monoclinic 1T'-tungsten(IV) telluride (WTe2) was studied in r2SCAN+rVV10, where its energy above hull equals 0.0 meV/atom, its cohesive energy equals 4.58 eV/atom, its states at Fermi level equals 0.13 per eV per atom, its unenhanced Sommerfeld coefficient equals 0.93 mJ/(mol K²), its density equals 9.23 g/cm³ and its formation energy with spin-orbit coupling equals -0.097 eV/atom. In experiments on WTe2 (Pmn21), the formation enthalpy is -38 kJ/mol (single crystal, 298.15 K, fluorine combustion calorimetry). In experiments on WTe2 (orthorhombic, Pmn21), the density is 9.51 g/cm³.
K8O4Br in C2/m was studied in r2SCAN+rVV10, where its energy above hull equals 110 meV/atom, its cohesive energy equals 2.78 eV/atom, its states at Fermi level equals 0.87 per eV per atom, its unenhanced Sommerfeld coefficient equals 26.5 mJ/(mol K²) and its density equals 1.83 g/cm³.